With r2SCAN, we obtain for YBi2WO8 (space group #65) a V_zz(W) of 18.0 ×10²¹ V/m² and a quadrupole asymmetry parameter for tungsten of 0.39.
Calculations on La2CuO2 (space group I4/mmm) with SevenNet-l3i5 (machine-learned potential) yield a Voigt–Reuss–Hill shear modulus of 16.43 GPa, a Young's modulus (Voigt–Reuss–Hill average) of 44.85 GPa, a second-order elastic constant C11 of 105.5 GPa, a second-order elastic constant C12 of 56.51 GPa, a second-order elastic constant C13 of 36.37 GPa and a second-order elastic constant C33 of 60.44 GPa.
With HSE06+D3(BJ), we obtain for P4SO6 (space group #14) (at 2 GPa) a lowest optical phonon frequency at Γ (imaginary shown as negative) of 55.88 cm-1.
Calculations on Zr2TiNi4As4 (space group #6) with r2SCAN yield an electron occupation of the 4s subshell per arsenic atom of 1.6, a centroid of the occupied As 4s PDOS (E_F = 0) of -12.24 eV, an electron occupation of the 4p subshell per arsenic atom of 3.8 and a centroid of the occupied As 4p PDOS (E_F = 0) of -4.44 eV.
With r2SCAN, we obtain for an O–O defect pair (O_P–O_P) in GaP a metastable double donor level (+2/+1) above E_v of 0.58 eV and a metastable double acceptor level (-1/-2) above E_v of 1.74 eV.
Calculations on a N-for-O substitution (N_O) in LaPdSbO6 (space group #149) with r2SCAN with HSE06 band edges yield a no. of unpaired e⁻ (charge 0) of 1 and a no. of unpaired e⁻ (charge -1) of 0.00.
With r2SCAN+rVV10, we obtain for CuGaF6 (space group #12) an electron occupation of the 2p subshell per fluorine atom of 5.6 and a F 2p-band center vs. VBM (occupied states) of -1.84 eV.
With r2SCAN, we obtain for Ga4GeS7 (space group Pc) a V_zz(Ge) of -8.67 ×10²¹ V/m², a quadrupole asymmetry parameter for germanium of 0.60, a size of the Ge NMR quadrupolar coupling C_Q of 41.1 MHz and a Ge NQR frequency ν_NQR (highest line) of 6.65 MHz.
Calculations on HfZn5 (space group P-62m) with r2SCAN yield a worst-axis ρ_0λ of 25.6 ×10⁻¹⁶ Ω m².
Calculations on SrCrF5 (space group #14) with r2SCAN+U yield a mean local plus induced spin moment per Cr atom of 3 μ_B.
Calculations on hole carriers in Li(H2SeO3)(HSeO3) (space group #7) with HSE06 with spin–orbit coupling yield a S (600 K, doping 1e+18 cm⁻³) of 743 μV K⁻¹, a S (600 K, doping 1e+19 cm⁻³) of 544 μV K⁻¹, a S (600 K, doping 1e+20 cm⁻³) of 347 μV K⁻¹ and a S (600 K, doping 1e+21 cm⁻³) of 159 μV K⁻¹.
Calculations on Ca4GeS5 (space group #79) with r2SCAN yield an average second-order on-site IFC of Ca atoms of 88 N/m, an average second-order on-site IFC of Ge atoms of 67 N/m and an average second-order on-site IFC of S atoms of 88 N/m.
With optPBE-vdW, we obtain for TlAuSe (space group #12) an electronic density of states near the Fermi level (within about 0.4 eV) of 0.107 states/eV per atom.
Calculations on Sr3Rh2Ga9 (space group #71) with r2SCAN yield an electron occupation of the 4d subshell per rhodium atom of 8.5, a centroid of the occupied Rh 4d PDOS (E_F = 0) of -2.27 eV, an electron occupation of the 4s subshell per gallium atom of 1.2, a centroid of the occupied Ga 4s PDOS (E_F = 0) of -6.36 eV, an electron occupation of the 4p subshell per gallium atom of 2.3 and a centroid of the occupied Ga 4p PDOS (E_F = 0) of -2.96 eV.
With r2SCAN, we obtain for BaPbSe2 (space group #194) (on the lattice of BaCaSe2) (remark: without LO-TO splitting) a maximum zone-center phonon frequency (no LO-TO splitting) of 182 cm-1.
With HSE06, we obtain for ZrMoN (space group #129) (-0.5% uniaxial strain along [110]) an electronic density of states near the Fermi level (within about 0.2 eV) of 0.320 states/eV per atom.